DFT results

* Gd$_{10}$Si$_{8}$O$_{3}$ (P6/mmm): r2SCAN magnetic moment 2.8 μ_B/atom
* RbBe$_{2}$MnCl$_{8}$ (rubidium beryllium manganese chloride) (P$\bar{1}$): r2SCAN+U+rVV10 magnetic moment 0.3 μ_B/atom